Computed values

At the r2SCAN meta-GGA level, olivine-type sodium lutetium germanate shows a strongest infrared line of 649 cm-1, a strongest infrared line's intensity of 521 km/mol, a total infrared intensity of 3895 km/mol and a highest polar longitudinal frequency of 861 cm-1.
At the r2SCAN meta-GGA level, LaBSe₃ (space group Pna2₁, orthorhombic) shows a strongest infrared line of 702 cm-1, a strongest infrared line's intensity of 426 km/mol, a total infrared intensity of 1960 km/mol and a highest polar longitudinal frequency of 765 cm-1.